Simulation summary

| crystal | symmetry | method | result |
|---|---|---|---|
| orthorhombic Mg2PtZn | Pmmn, no. 59 | r2SCAN | energy above the ground-state hull 57 meV/atom; energy of cohesion 3.20 eV atom⁻¹; electronic density of states at the Fermi level N(EF) 0.35 per eV per atom; bare electronic specific heat coefficient γ 3.32 mJ/(mol K²); mass density 7.94 g/cm^3; formation energy with SOC -0.540 eV atom⁻¹ |
| tetragonal Rh3Ge | I4/mcm, no. 140 | r2SCAN | energy above the ground-state hull 41 meV/atom; energy of cohesion 5.36 eV atom⁻¹; electronic density of states at the Fermi level N(EF) 0.82 per eV per atom; bare electronic specific heat coefficient γ 7.72 mJ/(mol K²); mass density 11.39 g/cm^3 |
| tetragonal Ba2Cd | I4/mmm, no. 139 | r2SCAN+rVV10 | energy above the ground-state hull 0.0 meV/atom; energy of cohesion 2.18 eV atom⁻¹; electronic density of states at the Fermi level N(EF) 1.04 per eV per atom; bare electronic specific heat coefficient γ 7.35 mJ/(mol K²); mass density 4.66 g/cm^3 |
| tetragonal ZrGa2Al | P4/mmm, no. 123 | r2SCAN | energy above the ground-state hull 75 meV/atom; energy of cohesion 4.22 eV atom⁻¹; electronic density of states at the Fermi level N(EF) 0.40 per eV per atom; bare electronic specific heat coefficient γ 3.80 mJ/(mol K²); mass density 6.29 g/cm^3 |
| monoclinic CrPd2Cu2 | C2/m, no. 12 | r2SCAN | energy above the ground-state hull 41 meV/atom; energy of cohesion 3.98 eV atom⁻¹; electronic density of states at the Fermi level N(EF) 0.41 per eV per atom; bare electronic specific heat coefficient γ 4.90 mJ/(mol K²); mass density 9.60 g/cm^3 |
| CoNiCuGa | F-43m | r2SCAN | energy above the ground-state hull 86 meV/atom; energy of cohesion 4.14 eV atom⁻¹; electronic density of states at the Fermi level N(EF) 0.40 per eV per atom; bare electronic specific heat coefficient γ 3.72 mJ/(mol K²); mass density 9.01 g/cm^3 |
| Zr6Zn6N | Fd-3m | r2SCAN | energy above the ground-state hull 5 meV/atom; energy of cohesion 4.28 eV atom⁻¹; electronic density of states at the Fermi level N(EF) 0.77 per eV per atom; bare electronic specific heat coefficient γ 23.5 mJ/(mol K²); mass density 7.28 g/cm^3 |
| Ba2Au2Sn | Immm | r2SCAN | energy above the ground-state hull 29 meV/atom; energy of cohesion 3.64 eV atom⁻¹; electronic density of states at the Fermi level N(EF) 0.28 per eV per atom; bare electronic specific heat coefficient γ 3.30 mJ/(mol K²); mass density 8.57 g/cm^3; formation energy with SOC -0.792 eV atom⁻¹ |
| Ni3Pt2 | I4/mmm | r2SCAN | energy above the ground-state hull 92 meV/atom; energy of cohesion 5.09 eV atom⁻¹; electronic density of states at the Fermi level N(EF) 1.07 per eV per atom; bare electronic specific heat coefficient γ 12.55 mJ/(mol K²); mass density 14.92 g/cm^3; formation energy with SOC -0.019 eV atom⁻¹ |
| monoclinic ZnZr6N3 | P2_1/m, no. 11 | r2SCAN | energy above the ground-state hull 75 meV/atom; energy of cohesion 6.23 eV atom⁻¹; electronic density of states at the Fermi level N(EF) 0.44 per eV per atom; bare electronic specific heat coefficient γ 10.5 mJ/(mol K²); mass density 6.80 g/cm^3 |
| tetragonal Mn5Ga2Al | I4/mmm, no. 139 | r2SCAN | energy above the ground-state hull 29 meV/atom; energy of cohesion 3.38 eV atom⁻¹; electronic density of states at the Fermi level N(EF) 0.49 per eV per atom; bare electronic specific heat coefficient γ 9.20 mJ/(mol K²); mass density 6.52 g/cm^3 |
| Mg2Pd8As | P4/mmm | r2SCAN | energy above the ground-state hull 8 meV/atom; energy of cohesion 4.05 eV atom⁻¹; electronic density of states at the Fermi level N(EF) 0.51 per eV per atom; bare electronic specific heat coefficient γ 13.1 mJ/(mol K²); mass density 9.45 g/cm^3 |
| monoclinic Ti5N2 | C2/c, no. 15 | r2SCAN | energy above the ground-state hull 30 meV/atom; energy of cohesion 5.93 eV atom⁻¹; electronic density of states at the Fermi level N(EF) 0.52 per eV per atom; bare electronic specific heat coefficient γ 8.68 mJ/(mol K²); mass density 4.83 g/cm^3 |
| orthorhombic LaAgIn2 | Cmcm, no. 63 | r2SCAN | energy above the ground-state hull 16 meV/atom; energy of cohesion 3.40 eV atom⁻¹; electronic density of states at the Fermi level N(EF) 0.56 per eV per atom; bare electronic specific heat coefficient γ 5.24 mJ/(mol K²); mass density 7.55 g/cm^3 |
| monoclinic Sc4As2PSe | P2/m, no. 10 | r2SCAN | energy above the ground-state hull 14 meV/atom; energy of cohesion 5.19 eV atom⁻¹; electronic density of states at the Fermi level N(EF) 0.23 per eV per atom; bare electronic specific heat coefficient γ 4.40 mJ/(mol K²); mass density 4.56 g/cm^3 |
| tetragonal SrPd2InSi | P4/nmm, no. 129 | r2SCAN | energy above the ground-state hull 0.0 meV/atom; energy of cohesion 4.17 eV atom⁻¹; electronic density of states at the Fermi level N(EF) 0.55 per eV per atom; bare electronic specific heat coefficient γ 6.45 mJ/(mol K²); mass density 7.14 g/cm^3 |